When tetragonal Hf₄VZn₃ (space group P4/mmm) is calculated with DFT-r2SCAN, the sizes of spin moments (with spin-orbit coupling, V) is 2.20 μB.
We ran r²SCAN+U on monoclinic Ba₂YCoO₅ (space group P2₁/c) and found that its electrons per atom (filled shells, O 2p) is 5.2 and its band centre from the valence band top (filled shells, O 2p) is -1.90 eV.
We ran PBEsol+D3(BJ) on orthorhombic CdZn₄S₂Se₃ (space group Imm2) and found that its mean electron effective mass is 0.12 electron masses.
We ran DFT-r2SCAN on monoclinic PtCu₃Au₄ (space group C2/m) and found that its resistivity times mean free path along worst axis is 13.1 ×10⁻¹⁶ Ω m².
We ran DFT-PBEsol on In2Ga2AsP2Sb (space group P2) (+2% biaxial strain in the (100) plane) and found that its lowest optical phonon at the zone centre (negative if imaginary) is 53.03 cm⁻¹.
When Ti4Co2Pt3 (space group P-3m1) is calculated with DFT-r2SCAN, the states at the Fermi level per eV per atom of its element (Ti 3d) is 0.67, the states at the Fermi level per eV per atom of its element (Co 3d) is 0.12 and the states at the Fermi level per eV per atom of its element (Pt 5d) is 0.23.
When hexagonal WOs₃ (space group P6̄m2) is calculated with DFT-r2SCAN, the density is 21.61 g/cm³, the cohesive energy is 8.01 eV/atom and the states at Fermi level is 0.771 per eV per atom.
When p-type carriers in monoclinic C₂H₁₀Li₂N₂O₈S₂ (space group C2/c) is calculated with r²SCAN+SOC (remark: The holes are so heavy that they may hop rather than move in bands, which the calculation assumes), the Seebeck coefficient at 600 K (doping 1e+18 per cm³) is 894 μV/K, the Seebeck coefficient at 600 K (doping 1e+19 per cm³) is 696 μV/K, the Seebeck coefficient at 600 K (doping 1e+20 per cm³) is 497 μV/K and the Seebeck coefficient at 600 K (doping 1e+21 per cm³) is 299 μV/K.